DFT results

Calculations on the Nb-W-Mo compound Nb2WMo [No. 47] with PET-OMAD-S (machine-learned potential) yield a unit cell volume of 65.62 Å³ and a number of atoms in the cell of 4.